r2SCAN+rVV10 shifted to the HSE06 gap run on Na3Nd2YTe6 [C2/m] finished: RI (λ = 589 nm, ⊥ ab plane) = 2.79, refractive index nb at 589 nm = 3.10, index of refraction along a at a wavelength of 589 nm = 3.10
r2SCAN+rVV10 shifted to the HSE06 gap run on CsAuCl4 [C2/c, No. 15] finished: RI (λ = 589 nm, ⊥ ab plane) = 1.83, refractive index nb at 589 nm = 2.02, index of refraction along a at a wavelength of 589 nm = 2.15
r2SCAN+rVV10 shifted to the HSE06 gap run on Cs2CN2 [Immm, No. 71] finished: index of refraction along a at a wavelength of 589 nm = 1.63, refractive index nb at 589 nm = 1.96, refractive index n in the crystallographic c direction at λ = 589 nm = 1.63
r2SCAN shifted to the HSE06 gap run on Ba2GeO4 [P21/c, No. 14] finished: refractive index n at 20° from [100] (λ = 589 nm) = 1.74, refractive index nb at 589 nm = 1.77, n at 589 nm along the indicatrix axis 25° from the crystallographic c axis = 1.77; vs observed: Ba2GeO4 (orthorhombic, Pnma): refractive index = 1.83 (at 589 nm, least principal value)
r2SCAN+rVV10 shifted to the HSE06 gap run on β-InSe [P63/mmc, No. 194] finished: ordinary refractive index at 589 nm = 2.95, refractive index n in the crystallographic c direction at λ = 589 nm = 3.05
r2SCAN+U shifted to the HSE06 gap run on Cs2LiMnO4 [Cmc21, No. 36] finished: index of refraction along a at a wavelength of 589 nm = 1.87, refractive index nb at 589 nm = 1.83, refractive index n in the crystallographic c direction at λ = 589 nm = 1.86
r2SCAN shifted to the HSE06 gap run on GdF3 [Pnma, No. 62] finished: index of refraction along a at a wavelength of 589 nm = 1.59, refractive index nb at 589 nm = 1.58, refractive index n in the crystallographic c direction at λ = 589 nm = 1.56; vs observed: refractive index = 1.581 (at 589 nm, middle principal value), refractive index = 1.601 (at 589 nm, greatest principal value)
r2SCAN+rVV10 shifted to the HSE06 gap run on C18H10Ca2CuO14 [P-1, No. 2] finished: refractive index n at 12° from [100] (λ = 589 nm) = 1.59, n at 589 nm along the indicatrix axis 25° from the crystallographic c axis = 1.90, refractive index at 589 nm in a direction 11° from the b axis = 1.92